| compound | symmetry | theory | result |
|---|---|---|---|
| PtGa4 | Fmmm | revTPSS | unit cell volume (Z = 4) 356.4 Å³ |
| Sr3Zr3Sn2C2 | P-4m2 | RPBE | volume of the conventional unit cell 243.2 Å³; number of formula units Z 1; volume per atom 24.32 Å³ |
| fluorite-type cobalt disilicide | Fm-3m | PBE | conventional cell volume (Z = 4) 155.1 Å³ |
| ordered GaP0.25As0.25Sb0.5 | Pmm2 | MS1 | cell volume 202.1 Å³; number of atoms in the cell 8 |
| Ga5AlP3As3 | Pm | PET-MAD-S 1.6 (machine-learned potential) | cell volume 258.4 Å³; number of formula units Z 1 |
| Ti5V2C2N5 | R3m | r2SCAN | unit cell volume (hexagonal axes) 396.2 Å³; number of formula units Z 3; volume per atom 9.433 Å³ |
| Cd3ZnTe4 | I-42m | rMS-RPBEl | volume of the unit cell 543.9 Å³; number of atoms in the cell 16; volume per atom 34.00 Å³ |
| CdCl2-type anhydrous magnesium chloride | - | LDA | unit-cell volume (hexagonal axes) 188.3 Å³; number of formula units Z 3 |
| La3Y4Th4 | I4/mmm | r2SCAN | cell volume (22 atoms) 744.0 Å³ |
| AuInSn | R-3m | r2SCAN | unit-cell volume (hexagonal axes) 439.2 Å³; number of formula units Z 6 |
| ScAlN2 | P-3m1 | LDA | unit-cell volume 114.2 Å³; number of formula units Z 3 |
| Fe21Pb2Ge6 | Fm-3m | PBE | cell volume V 1619 Å³; number of atoms in the cell 116 |